Simulation summary

- Rb2PbCl6 (Fm-3m): r²SCAN+rVV10 energy above hull 0.0 meV/atom, cohesive energy 3.04 eV/atom, density 3.77 g/cm³, formation energy with spin-orbit coupling -1.610 eV/atom; vs experiment: formation enthalpy -1293 kJ/mol, or -1.489 eV/atom (single crystal, 298 K)
- CdZnTe2 (110)–Ti5Ge3 interface: r²SCAN interface energy 0.957 J/m²
- tetragonal ordered In0.5Ga0.5N (P-4m2): PBEsol on HSE06 bands + SOC hole mobility at 300 K (in the basal plane) 133.2 cm²/(V s), hole mobility at 300 K (along c) 108.8 cm²/(V s), hole mobility at 300 K (in the strained plane, on average) 121.0 cm²/(V s), hole mobility at 300 K (normal to the strained plane) 133.2 cm²/(V s)
- orthorhombic Zn2NiMgLa (Imm2): r²SCAN computed band gap 0.00 eV